hybrid DFT (HSE06) run on tetragonal AgCuIn2Te4(001) surface [I-4], half a layer of Te termination above CuIn, from the bulk band edges finished: E_vac − E_VBM = 4.81 eV
DFT-PBEsol run on MnTh2N3 [Immm] finished: resistivity ρ at 300 K = 46.0 micro-ohm cm